First-principles data

With r2SCAN, we obtain for Ti4SnC3 (space group P63/mmc) a cell volume (Z = 2) of 199.7 Å³.
With PBEsol, we obtain for PdNiGeSi (space group P4mm) a cell volume V (Z = 1) of 53.76 Å³ and a volume per atom of 13.44 Å³.
Calculations on ErTmAg2Te4 (space group Cmm2) with r2SCAN+rVV10 yield a volume of the conventional unit cell (Z = 2) of 455.0 Å³.
With vdW-DF3-opt2, we obtain for Ag6ZnGa (space group P4/mmm) a volume of the unit cell (8 atoms) of 133.6 Å³.